Calculated properties

- Ruddlesden-Popper Sr2CoO4: r2SCAN+U density 5.38 g/cm³, energy above competing phases 5 meV/atom, states at Fermi level 0.09 per eV per atom